Computed values

Task: estimate the r²SCAN+U result for NaMnSi2O6 in C2/c.
Answer: highest magnetic moment on any atom 3.34 μ_B, μ_0M_s 0.44 T and energetic preference for ferromagnetism over the lowest-lying alternative ordering 2 meV per magnetic atom

Task: estimate the r²SCAN+U+rVV10 result for Y2CoSnO6 in R3.
Answer: highest magnetic moment on any atom 2.60 μ_B, μ_0M_s 0.00 T and energetic preference for ferromagnetism over the lowest-lying alternative ordering -1 meV per magnetic atom

Task: estimate the r²SCAN result for LiCa5CoPd3N2 in Pmm2.
Answer: highest magnetic moment on any atom 1.34 μ_B, μ_0M_s 0.00 T, modulus of the electron spin polarization P(E_F) 0.00 % and energetic preference for ferromagnetism over the lowest-lying alternative ordering -271 meV per magnetic atom

Q: What does r²SCAN+rVV10 give for LaNbF7 in P21 (remark: the magnetic order is undecided)?
A: The highest magnetic moment on any atom is 0.46 μ_B, the μ_0M_s is 0.00 T and the energetic preference for ferromagnetism over the lowest-lying alternative ordering is -1 meV per magnetic atom.

Q: What does r²SCAN+rVV10 give for VSb2Se7 in P-1?
A: The highest magnetic moment on any atom is 1.22 μ_B and the μ_0M_s is 0.00 T.

Task: estimate the r²SCAN result for V2WCr3 in Cmmm.
Answer: highest magnetic moment on any atom 1.88 μ_B, μ_0M_s 0.00 T, modulus of the electron spin polarization P(E_F) 0.00 % and energetic preference for ferromagnetism over the lowest-lying alternative ordering -26 meV per magnetic atom

Task: estimate the r²SCAN+rVV10 result for BaNpO4 in Pbcm.
Answer: highest magnetic moment on any atom 0.91 μ_B, μ_0M_s 0.00 T and energetic preference for ferromagnetism over the lowest-lying alternative ordering -5 meV per magnetic atom

Q: What does r²SCAN+rVV10 give for FeScGeSe5 in Pmn21?
A: The highest magnetic moment on any atom is 3.42 μ_B, the μ_0M_s is 0.00 T and the energetic preference for ferromagnetism over the lowest-lying alternative ordering is -374 meV per magnetic atom.

Task: estimate the r²SCAN result for NiAu4 in R-3m (remark: the magnetic order is undecided).
Answer: highest magnetic moment on any atom 0.98 μ_B, μ_0M_s 0.13 T, modulus of the electron spin polarization P(E_F) 35 % and energetic preference for ferromagnetism over the lowest-lying alternative ordering 1.1 meV per magnetic atom

Task: estimate the r²SCAN+U+rVV10 result for LaNi4(AsO3)(AsO5)(AsO4) in P1.
Answer: highest magnetic moment on any atom 1.66 μ_B, μ_0M_s 0.00 T and energetic preference for ferromagnetism over the lowest-lying alternative ordering -22 meV per magnetic atom

Task: estimate the r²SCAN result for Ho3Fe2Ni7 in R-3m (remark: 4f moments left out; the magnetic order is undecided).
Answer: highest magnetic moment on any atom 2.89 μ_B, μ_0M_s 0.00 T, modulus of the electron spin polarization P(E_F) 0.00 % and energetic preference for ferromagnetism over the lowest-lying alternative ordering -3 meV per magnetic atom

Task: estimate the r²SCAN result for CsBaZr2O6 in Fm-3m.
Answer: highest magnetic moment on any atom 0.17 μ_B, μ_0M_s 0.08 T, modulus of the electron spin polarization P(E_F) 100 % and energetic preference for ferromagnetism over the lowest-lying alternative ordering 11 meV per magnetic atom

Q: What does r²SCAN+rVV10 give for NiSe4 in C2/c (remark: the magnetic order is undecided)?
A: The highest magnetic moment on any atom is 0.48 μ_B, the μ_0M_s is 0.00 T, the modulus of the electron spin polarization P(E_F) is 0.00 % and the energetic preference for ferromagnetism over the lowest-lying alternative ordering is -1 meV per magnetic atom.

Q: What does r²SCAN give for Cu2Ru2O5 in Pna21?
A: The highest magnetic moment on any atom is 0.55 μ_B, the μ_0M_s is 0.00 T, the modulus of the electron spin polarization P(E_F) is 0.00 % and the energetic preference for ferromagnetism over the lowest-lying alternative ordering is -20 meV per magnetic atom.

Q: What does r²SCAN give for La31Ti in Pm-3m?
A: The highest magnetic moment on any atom is 2.18 μ_B, the μ_0M_s is 0.00 T, the modulus of the electron spin polarization P(E_F) is 0.00 % and the energetic preference for ferromagnetism over the lowest-lying alternative ordering is -562 meV per magnetic atom.

Q: What does HSE give for KLiLa5MoTc4O18 in P21?
A: The highest magnetic moment on any atom is 1.60 μ_B, the μ_0M_s is 0.00 T and the energetic preference for ferromagnetism over the lowest-lying alternative ordering is -193 meV per magnetic atom.